Calculated properties

When monoclinic F₈SiSn₂ (space group C2, #5) is calculated with rev-vdW-DF2, the cell volume (22 atoms) is 312.6 Å³ and the volume per atom is 14.21 Å³.
When rhombohedral AsO₄P (space group R3, #146) is calculated with r2SCAN+rVV10, the volume of the unit cell (hexagonal axes) is 246.2 Å³, the number of formula units Z is 3 and the volume per atom is 13.68 Å³.
When cubic AgCl₆Cs₂In is calculated with PET-OMAD-S (machine-learned potential), the unit cell volume (Z = 4) is 1119 Å³ and the volume per atom is 27.97 Å³.
When hexagonal In₉KNi₂ (space group P6/mmm, #191) is calculated with r2SCAN meta-GGA, the unit cell volume is 287.0 Å³ and the number of formula units Z is 1.
We ran DFT (PBE) on wurtzite InN and found that its unit cell volume (4 atoms) is 63.95 Å³.
We ran WC on orthorhombic CoFeNiPt (space group Pmmm, #47) and found that its volume of the unit cell (4 atoms) is 48.02 Å³.
When trigonal CuLiMn₃Se₄ (space group P3m1, #156) is calculated with r2SCAN meta-GGA, the unit cell volume (Z = 1) is 195.6 Å³.
When RbScTe2 (space group R3m) is calculated with DFT (PBEsol), the unit cell volume (hexagonal axes) is 394.9 Å³, the number of formula units Z is 3 and the volume per atom is 32.91 Å³.
We ran HSE06 hybrid DFT on monoclinic AgCuN₂O₂Sn₂ (space group Pm, #6) and found that its unit-cell volume is 140.1 Å³ and its number of formula units Z is 1.
When rhombohedral IrPt₃Rh₄ (space group R-3m, #166) is calculated with MACE-MPA-0 (machine-learned potential), the unit cell volume (hexagonal axes) is 352.1 Å³ and the number of atoms in the cell is 24.
When tetragonal Co₄NiPdY₆ (space group I4/mmm, #139) is calculated with r2SCAN meta-GGA, the unit cell volume (24 atoms) is 474.1 Å³.
When tetragonal Au₂CaGaGe (space group I4mm, #107) is calculated with r2SCAN+D3(BJ), the volume of the unit cell (10 atoms) is 199.7 Å³ and the volume per atom is 19.97 Å³.
We ran DFT (PBEsol) on tetragonal CPZr₂ (space group P4/mmm, #123) and found that its cell volume V (4 atoms) is 61.82 Å³.
When orthorhombic Ag₂HgSe₄Sn (space group Pmn2₁, #31) is calculated with DFT (PBEsol), the cell volume is 437.8 Å³, the number of formula units Z is 2 and the volume per atom is 27.36 Å³.
When tetragonal Br₈CaSr₃ (space group I4/mmm, #139) is calculated with r2SCAN meta-GGA, the cell volume V is 790.3 Å³ and the number of atoms in the cell is 24.
We ran r2SCAN+D3 on stibiocolumbite (NbO₄Sb) and found that its conventional cell volume (24 atoms) is 321.4 Å³ and its volume per atom is 13.39 Å³.
We ran r2SCAN meta-GGA on trigonal CdO₈Tc₂ (space group P-3m1, #164) and found that its unit cell volume is 196.6 Å³ and its number of formula units Z is 1.
When trigonal Bi₂GaIn (space group P3m1, #156) is calculated with PET-OMAD-S (machine-learned potential), the unit cell volume is 139.1 Å³ and the number of formula units Z is 1.
When tetragonal AlMgZr₂ (space group P4/mmm, #123) is calculated with DFT (PBEsol), the cell volume V (Z = 1) is 81.30 Å³ and the volume per atom is 20.33 Å³.
When PdTe (space group R3m) is calculated with r2SCAN meta-GGA, the cell volume (hexagonal axes) is 409.0 Å³, the number of formula units Z is 9 and the volume per atom is 22.72 Å³.
We ran r2SCAN+rVV10 on hexagonal As₃Si₃Tl (space group P6₃/m, #176) and found that its volume of the conventional unit cell (Z = 6) is 1062 Å³.
When monoclinic Cd₂HgSe₄Zn (space group Cm, #8) is calculated with Stillinger-Weber (force field), the volume of the unit cell is 423.8 Å³ and the number of formula units Z is 2.
When W4TeS3Se4 (space group Pm) is calculated with r2SCAN+rVV10, the unit cell volume is 246.5 Å³ and the number of atoms in the cell is 12.
We ran MACE-MPA-0 (machine-learned potential) on rhombohedral CCa₂GaNi₆ (space group R-3m, #166) and found that its unit cell volume (hexagonal axes, Z = 3) is 433.3 Å³.
We ran BEEF-vdW on hexagonal GaPdV (space group P-62m, #189) (remark: doubtful) and found that its cell volume is 132.8 Å³, its number of formula units Z is 3 and its volume per atom is 14.76 Å³.
We ran DFT (PBE) on orthorhombic AlAsIrPt (space group Pmn2₁, #31) and found that its unit cell volume is 129.2 Å³, its number of atoms in the cell is 8 and its volume per atom is 16.15 Å³.
We ran SevenNet-0 (machine-learned potential) on monoclinic GeSn₂Te₃ (space group C2/c, #15) and found that its unit cell volume (24 atoms) is 742.2 Å³.
When rhombohedral LiO₆Pb₂Sc (space group R3, #146) is calculated with r2SCAN meta-GGA, the unit cell volume (hexagonal axes, Z = 3) is 378.0 Å³.
When HfNb2N3 (space group P-3m1) is calculated with DFT-LDA, the cell volume V is 64.54 Å³, the number of formula units Z is 1 and the volume per atom is 10.76 Å³.
When orthorhombic AsGa₂Sb (space group Pna2₁, #33) is calculated with r2SCAN+rVV10, the volume of the unit cell is 404.8 Å³ and the number of formula units Z is 4.
We ran PBE+U on tetragonal GeLi₂MnO₅ (space group P4/nmm, #129) and found that its unit cell volume (18 atoms) is 193.7 Å³.
We ran rigid-ion Morse (force field) on SnSi2O6 (space group C2) and found that its cell volume V is 266.8 Å³, its number of formula units Z is 2 and its volume per atom is 14.82 Å³.